Mg3Ta2NbN6 (space group C2/m, monoclinic) | r2SCAN | average distance from Ta to its 6 nearest neighbors 2.153 Å | average distance from Nb to its 6 nearest neighbors 2.185 Å